DFT results

Within r²SCAN+D4, Zr2N2IBr [Pmm2] is found to have a cell volume V of 139.4 Å³ and a number of formula units Z of 1. La2Ni2In [Cmmm] was studied in r²SCAN, where its cell volume V (Z = 2) equals 231.2 Å³.